Calculated properties

PBE+D3(BJ) predicts that W$_3$PtS$_2$Se$_6$ [P3m1, No. 156] has a unit cell volume of 232.2 Å³ and a number of atoms in the cell of 12.

DFT-PBE gives LaPtSn [P6$_3$/mmc, No. 194] a unit cell volume of 150.2 Å³ and a number of formula units Z of 2.

DFT-PBEsol predicts that YNiAl$_3$ [Pnma, No. 62] has a unit cell volume (Z = 4) of 342.0 Å³.

rSCAN gives simple cubic bismuth [Pm-3m, No. 221] a unit cell volume of 34.76 Å³, a number of atoms in the cell of 1 and a volume per atom of 34.76 Å³.

DFT-PBEsol predicts that Co$_2$Cu$_5$ [Immm, No. 71] has a unit cell volume (Z = 2) of 154.9 Å³.

DFT (LDA) gives Hg$_4$Te$_3$Se [P-43m, No. 215] a unit cell volume of 259.5 Å³ and a number of formula units Z of 1.

DFT-PBEsol predicts that AgGaO2 [P3m1] has a unit cell volume (4 atoms) of 52.70 Å³.

DFT-r2SCAN gives Ti2NbO6 [P-31m] a unit cell volume of 95.76 Å³ and a number of formula units Z of 1.

DFT-PBEsol gives VMoGe$_4$ [P2$_1$/m, No. 11] a unit cell volume (12 atoms) of 182.7 Å³.

DFT-PBEsol gives zircon-type yttrium orthovanadate a unit cell volume (24 atoms) of 315.2 Å³.

r2SCAN+U gives LaNiO$_3$ [I4/mcm, No. 140] a unit cell volume of 226.8 Å³, a number of atoms in the cell of 20 and a volume per atom of 11.34 Å³.

DFT-PBEsol gives Ge$_3$Si$_2$C [Cm, No. 8] a unit cell volume (Z = 2) of 209.3 Å³ and a volume per atom of 17.44 Å³.

DFT-HSE06 predicts that CaYLi$_2$Pb$_2$ [C2/m, No. 12] has a unit cell volume of 301.1 Å³, a number of formula units Z of 2 and a volume per atom of 25.09 Å³.

DFT-PBEsol gives Zr$_4$Si$_4$Te$_2$SeS [Imm2, No. 44] a unit cell volume (24 atoms) of 467.7 Å³ and a volume per atom of 19.49 Å³.

HSEsol predicts that silver iodide [Cm, No. 8] has a unit cell volume of 801.4 Å³ and a number of formula units Z of 12.

DFT (LDA) gives tantalum ditelluride [R3m, No. 160] a unit cell volume (hexagonal axes) of 223.8 Å³ and a number of formula units Z of 3.

PET-OMat-S (machine-learned potential) predicts that Fe$_5$Ga [P4/mmm, No. 123] has a unit cell volume (6 atoms) of 71.30 Å³.

DFT-PBEsol gives V$_4$B$_2$SnGe [P-6m2, No. 187] a unit cell volume of 102.5 Å³ and a number of atoms in the cell of 8.

DFT-HSE06 gives Ti$_2$Au$_2$In$_3$Ga [Fmmm, No. 69] a unit cell volume (32 atoms) of 587.9 Å³.

DFT-r2SCAN predicts that Mn$_2$ZnC [P6$_3$/mmc, No. 194] has a unit cell volume of 91.60 Å³ and a number of formula units Z of 2.

PBEsol+D3(BJ) gives Al2O3 [R3m] a unit cell volume (hexagonal axes, Z = 3) of 136.1 Å³.

r2SCAN+U predicts that Fe$_8$B$_{12}$O$_{29}$ [P-43m, No. 215] has a unit cell volume (Z = 1) of 425.3 Å³ and a volume per atom of 8.680 Å³.

PET-MAD-S 1.6+D3(BJ) (machine-learned potential) predicts that Ga$_5$P$_2$As$_3$ [Imm2, No. 44] has a unit cell volume of 428.0 Å³, a number of formula units Z of 2 and a volume per atom of 21.40 Å³.

DFT-PBEsol gives Sn$_2$GeSe$_2$S [Cm, No. 8] a unit cell volume (24 atoms) of 576.9 Å³.